Calculated properties

DFT (r2SCAN) gives Hf2Co4P3 [P-62m] a log moment slope with log volume of 5.41 and a hydrostatic bulk modulus of 225 GPa.
r²SCAN shifted to the HSE06 gap predicts that NaTaO3 [Cmcm] has a refractive index at 589 nm (along a) of 2.14, a refractive index at 589 nm (along b) of 2.14 and a refractive index at 589 nm (along c) of 2.13.
r²SCAN with the gap of HSE06, with independent particles gives Ag3PbGe2Si2P6 [Fmm2] a film's extinction coefficient k at 365 nm of 2.41 and a film's refractive index n at 365 nm of 4.03.
r²SCAN+U predicts that Ac3Be2CrO8 [P-3m1] has an energy above hull of 47 meV/atom, a density of 8.39 g/cm³ and a formation energy with spin-orbit coupling of -3.279 eV/atom.